Calculated properties

Calculations on Pb(001)/Mo2C(101) with r²SCAN+rVV10 yield an interfacial distance of 1.90 Å.